DFT results

1. scheelite-type KO4Re: r2SCAN+rVV10 enthalpy of formation -2.06 eV atom⁻¹ [expt.: formation enthalpy = -1097 kJ/mol (298 K)]
2. As5LaSi3 (P1, No. 1): r2SCAN+rVV10 calculated smallest direct gap 0.83 eV
3. CaTi0.75Sn0.25O3/Sr0.5Pb0.5Hf0.25Ti0.75O3 interface (substrate: CaTi0.75Sn0.25O3(001)): a dielectric-dependent hybrid with spin–orbit coupling valence-band offset (CaTi0.75Sn0.25O3 minus Sr0.5Pb0.5Hf0.25Ti0.75O3) -1.580 eV, calculated Eg(CaSn0.25Ti0.75O3) 4.283 eV, calculated Eg(Sr0.5Pb0.5Hf0.25Ti0.75O3) 2.489 eV
4. ScAl2F9 (P-3m1): r2SCAN wavenumber ν̃ of the most intense IR line 608 1/cm, intensity of the strongest IR band 2015 km/mol, total IR intensity 5093 km/mol, highest polar LO phonon frequency 769 1/cm
5. STe2Zn3 (P63mc, No. 186): PBEsol (remark: without LO-TO splitting) top zone-centre optical mode 320 1/cm
6. Ca5Ni4 (C2/m): r2SCAN (remark: metallic, and in good metals electrons carry most of the heat) ratio of bulk modulus to shear modulus 2.09, longitudinal wave velocity 4.25 km/s, shear sound velocity 2.30 km/s, average speed of sound 2.56 km/s, Debye temperature TD 269 K, κ_min 0.61 W m⁻¹ K⁻¹
7. V2Rh5Ir (Amm2): r2SCAN compression modulus 291 GPa
8. Ga2SnTe (I-42d, No. 122): HSEsol calculated smallest direct gap 0.71 eV, calculated band gap in the presence of spin-orbit coupling 0.50 eV, density 5.50 g/cm3, formation energy ΔEcp relative to the most competing phases 35 meV per atom
9. AlCuRuZn (Pmmm, No. 47): r2SCAN Ru 4d PDOS at EF (states/eV/Ru atom) 0.59, Cu 3d PDOS at EF (states/eV/Cu atom) 0.097, Zn 3d PDOS at EF (states/eV/Zn atom) 0.014, Al 3p PDOS at EF (states/eV/Al atom) 0.27
10. CrCuS4Zr (P2, No. 3): r2SCAN ΔE_hull 76 meV per atom, atomization energy per atom 4.72 eV atom⁻¹, density 4.26 g/cm3
11. CN2O3Si2 (10-11) surface (R32, No. 155): r2SCAN+rVV10 (remark: may be polar) γ_surf 1.68 J/m2
12. H6Na2Ni (Fm-3m, No. 225): r2SCAN n-type DOS effective mass 1.1 m₀, conduction band effective density of states Nc at 300 K 3e+19 cm⁻³, CB1–CB2 separation 3.15 eV, hole mass 1.7 m₀, hole DOS mass mdh 11 m₀, NV (300 K) 9.3e+20 cm⁻³
13. SrNiAs2 (Cmcm): r2SCAN+rVV10 shear modulus 38 GPa, Young's modulus 98 GPa
14. Au3Ni (P63/mmc, No. 194): vdW-DF3-opt1 D(E) averaged from about 0.2 eV below to about 0.2 eV above EF 0.591 states/eV per atom
15. V5FeIr4 (P4/mmm): r2SCAN Fe local moment 1.99 μB
16. C16H12O (P-1, No. 2): r2SCAN+rVV10 n-type DOS effective mass 3.1 m₀, conduction band effective density of states Nc at 300 K 1.4e+20 cm⁻³, CB1–CB2 separation 0.20 eV, hole mass 4.4 m₀, hole DOS mass mdh 3.5 m₀, NV (300 K) 1.7e+20 cm⁻³
17. Ba4In6O13 (Iba2), neutral O vacancy, site 8c at 0.13 0.13 0.5, O-rich: r2SCAN unrelaxed formation energy E_f 3.86 eV, ΔM_net 0.0 μB
18. H5IRb6 (C2/m, No. 12): r2SCAN with spin–orbit coupling valence-band spin splitting 0.00 meV, valence-band spin-splitting coefficient α 0.00 eV Å, SOC-induced conduction-band spin splitting 0.00 meV, linear spin-splitting coefficient of the conduction band 0.00 eV Å
19. Sc4AgAl12 (Im-3m): r2SCAN absorption cross section per unit volume of a small sphere in water from 400 to 700 nm 12 μm²/μm³, absorption cross section per unit volume of a small sphere in water from 700 to 1350 nm 3.9 μm²/μm³
20. GaIn2Sr4 (R-3m, No. 166): r2SCAN free-carrier plasma frequency 1.74 eV, rms band velocity at the Fermi level 3.12 ×10⁵ m/s, ρλ 57.2 ×10⁻¹⁶ Ω m², ħω_p,min 1.72 eV, highest plasma frequency ωp in any direction 1.75 eV, ρλ product along the best axis 56.1 ×10⁻¹⁶ Ω m²
21. CFeMgRh2 (P4/mmm, No. 123): r2SCAN Fe 3d PDOS per atom integrated over occupied states 6.6, band center ε_3d − EF of occupied Fe states -3.12 eV, Rh 4d PDOS per atom integrated over occupied states 8.3, band center ε_4d − EF of occupied Rh states -3.07 eV, C 2p PDOS per atom integrated over occupied states 3.4, band center ε_2p − EF of occupied C states -5.87 eV
22. fangite (AsS4Tl3): r2SCAN+rVV10 shifted to the HSE06 gap calculated absorption onset relative to the band gap 0.40 eV, threshold energy for direct absorption of 10 per micrometer 2.96 eV, direct contribution to the absorption coefficient at 589 nm 0.00 per μm, ideal solar cell efficiency for a 0.5 μm thick absorber with direct absorption only 12.0 %
23. Ba3GeO5 (I4/mcm, No. 140): r2SCAN density 6.02 g/cm3, formation energy ΔEcp relative to the most competing phases -9 meV per atom, atomization energy per atom 5.42 eV atom⁻¹ [expt.: Ba3GeO5 (tetragonal): density = 5.79 g/cm³]
24. rock-salt TaC (Fm-3m): r2SCAN elastic tensor component C11 753 GPa, elastic tensor component C12 135 GPa, elastic tensor component C44 191 GPa [expt.: C11 = 550 GPa (B1, single crystal, neutron data), C12 = 150 GPa (B1, single crystal, neutron data), C44 = 190 GPa (B1, single crystal, neutron data)]